Ag2Au3Zn2 in Immm; DFT (r2SCAN); absorptive part ε$_2$ of the interband dielectric function averaged from 800 to 2500 nm 33
HfWCr in Imma; DFT (r2SCAN); absorptive part ε$_2$ of the interband dielectric function averaged from 800 to 2500 nm 38
Ta$_3$Nb$_4$W in P4/mmm, tetragonal; DFT (r2SCAN); absorptive part ε$_2$ of the interband dielectric function averaged from 800 to 2500 nm 11
Nb$_6$NiC$_4$ in Cmcm, orthorhombic; DFT (r2SCAN); absorptive part ε$_2$ of the interband dielectric function averaged from 800 to 2500 nm 46
Ti4ZnC2As in P-6m2; DFT (r2SCAN); absorptive part ε$_2$ of the interband dielectric function averaged from 800 to 2500 nm 36